First-principles data

α2-AlTi<sub>3</sub> was studied in PBEsol+DMFT, where its electronic specific heat coefficient equals 7.784 mJ/(mol K²). Within r2SCAN, Pd7AgAs2 (I4/mmm) is found to have a hull distance of 30 meV atom⁻¹, an E<sub>coh</sub> of 4.01 eV per atom, an electronic DOS g(E<sub>F</sub>) of 0.45 per eV per atom, a band-structure Sommerfeld coefficient γ<sub>band</sub> of 10.6 mJ/(mol K²) and a volumetric mass density of 10.27 g cm⁻³. Cu<sub>5</sub>Pt<sub>6</sub>B (Immm, No. 71) was studied in r2SCAN, where its hull distance equals 86 meV atom⁻¹, its E<sub>coh</sub> equals 5.10 eV per atom, its electronic DOS g(E<sub>F</sub>) equals 0.46 per eV per atom, its band-structure Sommerfeld coefficient γ<sub>band</sub> equals 13.1 mJ/(mol K²), its volumetric mass density equals 15.92 g cm⁻³ and its formation energy per atom including spin-orbit coupling equals -0.107 eV per atom. Within r²SCAN+rVV10, amorphous Ta<sub>2</sub>O<sub>5</sub>-Nb<sub>2</sub>O<sub>5</sub>-GeO<sub>2</sub> (molar ratio 48.6:38.3:13.1) (remark: a learned potential made the glass) is found to have a S<sub>vib</sub> at room temperature of 2.41 k_B per atom and a phonon zero-point energy of 72.2 meV atom⁻¹. Within r²SCAN+U, V2SiO4 (Pnma) is found to have a phonon contribution to the entropy (T = 50 K) of 3.5 J/(mol K), a phonon contribution to the entropy (T = 100 K) of 18.2 J/(mol K), a phonon contribution to the entropy (T = 200 K) of 62.3 J/(mol K), a phonon contribution to the entropy (T = 298 K) of 104.3 J/(mol K), a phonon contribution to the entropy (T = 600 K) of 203.0 J/(mol K) and a phonon contribution to the entropy (T = 1000 K) of 285.6 J/(mol K). Sr2ZnN2 (I4/mmm) was studied in first-order quasi-harmonic phonons in HSE06 (with r²SCAN's k-mesh correction), where its mean linear thermal expansivity α<sub>V</sub>/3 at room temperature from HSE06 equals 12.1 ppm/K, its linear expansion coefficient α averaged over 300–1000 K with the HSE06 hybrid functional equals 13.1 ppm/K, its mode-averaged Gruneisen parameter ⟨γ⟩ from HSE06 at room temperature equals 1.33, its HSE06-calculated thermal pressure slope α<sub>V</sub>·K<sub>T</sub> at room temperature equals 2.49 MPa/K, its HSE06 bulk modulus (Reuss average) at room temperature equals 66.3 GPa and its HSE06 isobaric heat capacity at room temperature equals 109.5 J/(mol K). Within PBEsol+DMFT, Ti<sub>4</sub>O<sub>5</sub> (I4/m, No. 87) (+3% [001] uniaxial strain, lateral dimensions fixed) is found to have an electronic specific heat coefficient of 13.707 mJ/(mol K²). Within PBEsol+DMFT, Pt<sub>2</sub>Ni<sub>7</sub> (P-31m, No. 162) is found to have an electronic specific heat coefficient of 124.92 mJ/(mol K²). Within PET-MAD, harmonic, at constant volume, on a structure that the potential relaxed and DFT didn't, WCu<sub>4</sub>O<sub>5</sub> (Cm, No. 8) is found to have a harmonic heat capacity at 298 K by a learned potential of 196 J/(mol K). Within PBEsol+DMFT, TiFe4Ir (F-43m) is found to have an electronic specific heat coefficient of 114.30 mJ/(mol K²). La2PdAl6Si4 (R-3m) was studied in r2SCAN, where its hull distance equals 0.0 meV atom⁻¹, its E<sub>coh</sub> equals 4.54 eV per atom, its electronic DOS g(E<sub>F</sub>) equals 0.25 per eV per atom, its band-structure Sommerfeld coefficient γ<sub>band</sub> equals 7.7 mJ/(mol K²) and its volumetric mass density equals 4.06 g cm⁻³. In experiments on GaNi2Zr (Fm-3m), the Sommerfeld coefficient is 17.32 mJ/(mol K²) (Heusler). Within PBEsol+DMFT, Heusler GaNi<sub>2</sub>Zr is found to have an electronic specific heat coefficient of 9.788 mJ/(mol K²). Within PET-MAD, harmonic, on a structure that the potential relaxed and DFT didn't, InScSr<sub>3</sub>Sb<sub>4</sub> (Pmn2<sub>1</sub>, No. 31) is found to have a MLIP ratio of the top to the bottom of the first phonon gap (1 if gapless) of 1.17, a zero-point vibrational energy (ZPVE) from a machine-learning interatomic potential of 21.0 meV atom⁻¹ and a S<sub>vib</sub> (298 K, MLIP) of 389.7 J/(mol K). Within PBEsol+DMFT, LaNiAs (I41md) is found to have an electronic specific heat coefficient of 5.061 mJ/(mol K²). Ag3Au2Br8 (P-1) was studied in r²SCAN+rVV10, where its hull distance equals 37 meV atom⁻¹, its E<sub>coh</sub> equals 2.51 eV per atom, its electronic DOS g(E<sub>F</sub>) equals 0.28 per eV per atom, its band-structure Sommerfeld coefficient γ<sub>band</sub> equals 8.6 mJ/(mol K²), its volumetric mass density equals 6.49 g cm⁻³ and its formation energy per atom including spin-orbit coupling equals -0.273 eV per atom. FeCu3 (R-3m) was studied in r2SCAN, where its hull distance equals 87 meV atom⁻¹, its E<sub>coh</sub> equals 4.00 eV per atom, its electronic DOS g(E<sub>F</sub>) equals 0.45 per eV per atom, its band-structure Sommerfeld coefficient γ<sub>band</sub> equals 4.24 mJ/(mol K²) and its volumetric mass density equals 8.80 g cm⁻³. ZrSc<sub>4</sub>N<sub>4</sub> (I4/m, No. 87) was studied in r²SCAN, quasi-harmonic to first order, at constant pressure, with the electrons' part, if any, where its constant-pressure heat capacity C<sub>p</sub> at room temperature computed with the r2SCAN functional equals 180.9 J/(mol K). Experimentally, Sr3Li4Sb4 (Immm) has a density of 4.52 g/cm³ (single crystal, measured density). Within r²SCAN+rVV10, Sr<sub>3</sub>Li<sub>4</sub>Sb<sub>4</sub> (Immm, No. 71) is found to have a hull distance of 0.0 meV atom⁻¹, an E<sub>coh</sub> of 3.18 eV per atom, an electronic DOS g(E<sub>F</sub>) of 0.10 per eV per atom, a band-structure Sommerfeld coefficient γ<sub>band</sub> of 2.5 mJ/(mol K²), a volumetric mass density of 4.55 g cm⁻³ and a formation energy per atom including spin-orbit coupling of -1.041 eV per atom. In experiments on AlF3 (R-3c), the heat capacity is 75.1 J/(mol K) (298 K). hexagonal tungsten bronze-type AlF<sub>3</sub> was studied in r2SCAN, where its heat capacity C<sub>v</sub> at 50 K equals 6.8 J/(mol K), its heat capacity C<sub>v</sub> at 100 K equals 25.2 J/(mol K), its heat capacity C<sub>v</sub> at 200 K equals 56.0 J/(mol K), its heat capacity C<sub>v</sub> at 298 K equals 73.6 J/(mol K), its heat capacity C<sub>v</sub> at 600 K equals 91.6 J/(mol K) and its heat capacity C<sub>v</sub> at 1000 K equals 96.8 J/(mol K). amorphous Ta88Zr12 oxide was studied in r²SCAN+rVV10 (remark: a learned potential made the glass), where its S<sub>vib</sub> at room temperature equals 2.44 k_B per atom and its phonon zero-point energy equals 71.4 meV atom⁻¹. VZrS<sub>2</sub>Se<sub>2</sub> (P-6m2, No. 187) was studied in PBEsol+DMFT, where its electronic specific heat coefficient equals 25.596 mJ/(mol K²). Within r²SCAN+rVV10, NH<sub>3</sub>BH<sub>3</sub> (Cmc2<sub>1</sub>, No. 36) is found to have a phonon contribution to the entropy (T = 50 K) of 6.4 J/(mol K), a phonon contribution to the entropy (T = 100 K) of 22.4 J/(mol K), a phonon contribution to the entropy (T = 200 K) of 52.8 J/(mol K), a phonon contribution to the entropy (T = 298 K) of 76.8 J/(mol K), a phonon contribution to the entropy (T = 600 K) of 138.4 J/(mol K) and a phonon contribution to the entropy (T = 1000 K) of 203.2 J/(mol K). BaMg2FeH8 (P-3m1) was studied in r2SCAN, where its heat capacity C<sub>v</sub> at 50 K equals 24 J/(mol K), its heat capacity C<sub>v</sub> at 100 K equals 59 J/(mol K), its heat capacity C<sub>v</sub> at 200 K equals 104 J/(mol K), its heat capacity C<sub>v</sub> at 298 K equals 142 J/(mol K), its heat capacity C<sub>v</sub> at 600 K equals 218 J/(mol K) and its heat capacity C<sub>v</sub> at 1000 K equals 260 J/(mol K). Within r2SCAN, Zr<sub>2</sub>MgYN (P4/mmm, No. 123) is found to have a hull distance of 96 meV atom⁻¹, an E<sub>coh</sub> of 5.18 eV per atom, an electronic DOS g(E<sub>F</sub>) of 0.49 per eV per atom, a band-structure Sommerfeld coefficient γ<sub>band</sub> of 5.75 mJ/(mol K²) and a volumetric mass density of 5.18 g cm⁻³. PdZrHf<sub>2</sub> (P4/mmm, No. 123) was studied in r2SCAN, where its hull distance equals 47 meV atom⁻¹, its E<sub>coh</sub> equals 5.97 eV per atom, its electronic DOS g(E<sub>F</sub>) equals 0.79 per eV per atom, its band-structure Sommerfeld coefficient γ<sub>band</sub> equals 7.40 mJ/(mol K²), its volumetric mass density equals 11.41 g cm⁻³ and its formation energy per atom including spin-orbit coupling equals -0.345 eV per atom. AgPd<sub>6</sub>Co (P4/mmm, No. 123) was studied in r2SCAN, where its hull distance equals 25 meV atom⁻¹, its E<sub>coh</sub> equals 4.03 eV per atom, its electronic DOS g(E<sub>F</sub>) equals 1.03 per eV per atom, its band-structure Sommerfeld coefficient γ<sub>band</sub> equals 19.36 mJ/(mol K²) and its volumetric mass density equals 11.23 g cm⁻³. Within r2SCAN, Ca<sub>4</sub>SbAsO (I4mm, No. 107) is found to have a heat capacity C<sub>v</sub> at 50 K of 49.0 J/(mol K), a heat capacity C<sub>v</sub> at 100 K of 105.7 J/(mol K), a heat capacity C<sub>v</sub> at 200 K of 148.4 J/(mol K), a heat capacity C<sub>v</sub> at 298 K of 161.0 J/(mol K), a heat capacity C<sub>v</sub> at 600 K of 170.8 J/(mol K) and a heat capacity C<sub>v</sub> at 1000 K of 173.6 J/(mol K). Mn<sub>3</sub>CoLa<sub>4</sub>O<sub>12</sub> (P-1, No. 2) was studied in r²SCAN+U, where its hull distance equals 0.0 meV atom⁻¹, its electronic DOS g(E<sub>F</sub>) equals 0.017 per eV per atom, its band-structure Sommerfeld coefficient γ<sub>band</sub> equals 0.8 mJ/(mol K²) and its volumetric mass density equals 6.71 g cm⁻³. Within r²SCAN+rVV10, SnAg<sub>2</sub>SeS<sub>2</sub> (Cmc2<sub>1</sub>, No. 36) is found to have a heat capacity C<sub>v</sub> at 50 K of 64.8 J/(mol K), a heat capacity C<sub>v</sub> at 100 K of 101.4 J/(mol K), a heat capacity C<sub>v</sub> at 200 K of 131.4 J/(mol K), a heat capacity C<sub>v</sub> at 298 K of 140.4 J/(mol K), a heat capacity C<sub>v</sub> at 600 K of 147.0 J/(mol K) and a heat capacity C<sub>v</sub> at 1000 K of 148.8 J/(mol K). Within r2SCAN, Fe2WAl (P4/mmm) is found to have a hull distance of 134 meV atom⁻¹, an E<sub>coh</sub> of 5.26 eV per atom, an electronic DOS g(E<sub>F</sub>) of 0.45 per eV per atom, a band-structure Sommerfeld coefficient γ<sub>band</sub> of 4.20 mJ/(mol K²), a volumetric mass density of 10.28 g cm⁻³ and a formation energy per atom including spin-orbit coupling of -0.030 eV per atom. Within r2SCAN, HfAg<sub>2</sub>F<sub>6</sub> (P-62m, No. 189) is found to have a phonon contribution to the entropy (T = 50 K) of 33.3 J/(mol K), a phonon contribution to the entropy (T = 100 K) of 87.3 J/(mol K), a phonon contribution to the entropy (T = 200 K) of 182.7 J/(mol K), a phonon contribution to the entropy (T = 298 K) of 256.5 J/(mol K), a phonon contribution to the entropy (T = 600 K) of 401.4 J/(mol K) and a phonon contribution to the entropy (T = 1000 K) of 513.9 J/(mol K). Na3HoCl6 (P21/c) was studied in r²SCAN+rVV10, where its heat capacity C<sub>v</sub> at 50 K equals 94 J/(mol K), its heat capacity C<sub>v</sub> at 100 K equals 174 J/(mol K), its heat capacity C<sub>v</sub> at 200 K equals 224 J/(mol K), its heat capacity C<sub>v</sub> at 298 K equals 238 J/(mol K), its heat capacity C<sub>v</sub> at 600 K equals 246 J/(mol K) and its heat capacity C<sub>v</sub> at 1000 K equals 248 J/(mol K).